[r2SCAN+rVV10] Mo2CoNi [I4/mmm], neutral Mo vacancy, 32-atom cell, from the pure elements (remark: doubtful: it includes the strain energy of another functional's geometry): E_f = 2.7 eV
[r2SCAN+rVV10] orthorhombic BaP [Pbca], evaluated at temperature T = 300 K: upper cut-off frequency enclosing 50% of the integrated spectral thermal conductivity κ(ω) for 100 nm grains = 45 cm^-1, upper cut-off frequency enclosing 90% of the integrated spectral thermal conductivity κ(ω) for 100 nm grains = 85 cm^-1
[optPBE-vdW] cubic MnAl (manganese aluminum) [Pm-3m], -1.6% biaxial strain parallel to (110): minimum optical phonon frequency ω_min at the Γ point (imaginary modes negative) = 319.6 cm^-1
[r2SCAN+rVV10] orthorhombic Al2As4Sr3 [Pnnm]: shear modulus G = 30.6 GPa, modulus of elasticity = 75.6 GPa, Poisson's ratio = 0.24, ρ = 4.23 g cm⁻³, bulk modulus of elasticity = 44.3 GPa, universal anisotropy index A^U = 1.1; vs experiment: Al2As4Sr3 (monoclinic, C2/c): density 4.259 g/cm³ (200 K, from X-ray cell)
[r2SCAN+rVV10 with HSE06 band edges] NiAl(110)/ZrO2(001) (tetragonal zirconia type) interface: electron Schottky barrier = 1.03 eV
[r2SCAN+rVV10] tetragonal La5SrTe8 [I-4]: Fermi-level density of states g(EF) in the presence of SOC = 0.59 per eV per atom
[PBEsol+D3] tetragonal Al2GaInSb4 [P-4m2] (remark: without LO-TO splitting): ω_max(Γ) = 334 cm^-1
[HSE06 with spin–orbit coupling] orthorhombic Ag2S (silver sulfide) [P212121], conduction-band electrons: maximum PF/τ at 300 K = 2.3 ×10¹⁰ W/(m K² s), maximum PF/τ at 600 K = 4.6 ×10¹⁰ W/(m K² s), maximum PF/τ at 900 K = 7.2 ×10¹⁰ W/(m K² s)
[r2SCAN] orthorhombic CuHfNi [Cmcm]: 5d orbital population per Hf atom (occupied states) = 3.2, occupied Hf 5d band center relative to the Fermi level = -2.60 eV, 3d orbital population per Ni atom (occupied states) = 8.8, occupied Ni 3d band center relative to the Fermi level = -2.37 eV, 3d orbital population per Cu atom (occupied states) = 9.7, occupied Cu 3d band center relative to the Fermi level = -3.31 eV
[PET-OMAD-S (machine-learned potential)] rhombohedral BaCaGaPt [R3m]: polycrystalline shear modulus in the Voigt-Reuss-Hill approximation = 8.31 GPa, aggregate Young's modulus Y (VRH) = 22.84 GPa, elastic stiffness coefficient c11 = 64.35 GPa, elastic stiffness coefficient c12 = 43.18 GPa, elastic stiffness coefficient c13 = 18.51 GPa, elastic stiffness coefficient c33 = 27.65 GPa
[r2SCAN] hexagonal As2In2Mg [P63/mmc]: reflectance at 450 nm = 50 %, reflectance at 550 nm = 45 %, reflectance at 633 nm = 43 %, reflectance at 650 nm = 42 %
[r2SCAN shifted to the HSE06 gap with spin–orbit coupling] rhombohedral Cl6LiPb2Tl [R3]: E_onset (direct absorption, α = 1/μm) = 3.22 eV, calculated offset of the absorption onset above the band gap = 0.04 eV, E_onset (direct absorption, α = 10/μm) = 3.74 eV, coefficient of direct absorption for 589 nm light = 0.00 per μm, limiting efficiency of a 0.5-micrometre-thick solar cell based on the direct absorption spectrum = 2.5 %